Calculated properties

With r2SCAN+rVV10, we obtain for cubic Si(100) on top of orthorhombic Pb2OClF(010) a W_sep of 0.65 J m⁻², a minimum atom–atom distance between film and substrate of 2.22 Å and an interface dipole of 0.09 eV.